Simulation summary

* ZrNBr/BiI3 heterobilayer: r2SCAN+rVV10 with HSE06 band edges conduction band offset ΔEc (positive if lower in BiI3) 0.220 eV
* BiClTe on BiOBr: r2SCAN+rVV10 with HSE06 band edges conduction band offset ΔEc (positive if lower in BiOBr) 0.413 eV
* PtSeS/PtSe2 heterobilayer: r2SCAN+rVV10 with HSE06 band edges conduction band offset ΔEc (positive if lower in PtSe2) -0.366 eV
* PtSe2/WSe2 heterobilayer: r2SCAN+rVV10 with HSE06 band edges conduction band offset ΔEc (positive if lower in WSe2) -0.528 eV
* HgI2 on HfS2: r2SCAN+rVV10 with HSE06 band edges conduction band offset ΔEc (positive if lower in HfS2) 0.962 eV
* arsenene on GeH: r2SCAN+rVV10 with HSE06 band edges conduction band offset ΔEc (positive if lower in GeH) -0.402 eV
* CaI2/WSe2 heterobilayer: r2SCAN+rVV10 with HSE06 band edges conduction band offset ΔEc (positive if lower in WSe2) 1.06 eV
* BiITe/In2Se3-up heterobilayer: r2SCAN+rVV10 with HSE06 band edges conduction band offset ΔEc (positive if lower in In2Se3-up) 0.653 eV
* CaI2/WS2 heterobilayer: r2SCAN+rVV10 with HSE06 band edges conduction band offset ΔEc (positive if lower in WS2) 1.37 eV
* CaI2/ZrSe2 heterobilayer: r2SCAN+rVV10 with HSE06 band edges conduction band offset ΔEc (positive if lower in ZrSe2) 2.45 eV
* MgBr2/arsenene heterobilayer: r2SCAN+rVV10 with HSE06 band edges conduction band offset ΔEc (positive if lower in arsenene) 1.37 eV
* MgCl2/HfNCl heterobilayer: r2SCAN+rVV10 with HSE06 band edges conduction band offset ΔEc (positive if lower in HfNCl) 2.34 eV